r2SCAN meta-GGA run on CaPd5Sn (P4/mmm) (remark: metallic, and in good metals electrons carry most of the heat) finished: B/G ratio = 3.29, longitudinal speed of sound = 4.25 km s⁻¹, transverse acoustic velocity = 1.98 km s⁻¹, average sound speed v_avg = 2.23 km s⁻¹, Debye characteristic temperature = 253 K, glass limit of κ_lat = 0.67 W/(m·K)